DFT results

According to LDA+U, YLiO$_2$ (No. 194) has a static dielectric constant κ of 19.3.
At the r2SCAN+U+rVV10 shifted to the HSE06 gap level, In$_2$GaCrBr$_6$ (No. 148) shows a calculated optical absorption onset relative to E$_g$ of 0.05 eV, an absorption threshold for vertical transitions at α = 10 μm⁻¹ of 1.78 eV, a direct absorption coefficient at 589 nm of 29 per μm and an ideal solar cell efficiency for a 0.5 μm thick absorber with direct absorption only of 29.3 %.